DFT results

compound & symmetry & functional & mean static permittivity & mean polar phonon [meV] & mean phonon [meV] \\
\hline
WSc2O6 & No. 136 & r2SCAN & 29.7 & 87 & 48 \\